First-principles data

Pu<sub>2</sub>O<sub>2</sub>Cl in P-3m1 / HSE06 hybrid DFT / computed band gap E<sub>g</sub>: 0.23 eV
β-CdP2 in P43212, Si on P's site, site 8b at 0.19 0.71 0.43 / HSE06 hybrid DFT / ε(0/+) − E<sub>v</sub>: 0.17 eV / donor ionization energy (0/+): 1.97 eV / acceptor ionization energy (-/0): 0.71 eV / E<sub>c</sub> − ε(-/0): 1.43 eV
P4<sub>2</sub>/nmc HfO<sub>2</sub>(001)/Fm-3m YN(100) / r²SCAN+rVV10 / work of separation: 1.47 J m⁻² / shortest distance across the interface: 2.23 Å / interface dipole Δ: 1.82 eV
CoPu<sub>2</sub> in P-62m / DFT-LDA / net spin moment: 3.42 Bohr magnetons per atom